Simulation summary

Ca2Ir2InGe3 (Cm)
functional: DFT (r2SCAN)
elastic constant (C44): 73.7 GPa
elastic constant (C55): 41.2 GPa
elastic constant (C66): 34.2 GPa
elastic constant (C15): 2.3 GPa
elastic constant (C25): 2.5 GPa
elastic constant (C35): -1.0 GPa